Simulation summary

| Compound | Symmetry | Functional | Result |
|---|---|---|---|
| tetragonal Cu1 Hf1 Pt1 Si2 | I-4m2, tetragonal | AM05 | volume of the unit cell 146.8 Å³; number of atoms in the cell 10; volume per atom 14.68 Å³ |
| tetragonal Li1 Ni2 P2 | I4/mmm, tetragonal | hybrid DFT (HSE06) | volume of the unit cell (Z = 2) 126.6 Å³ |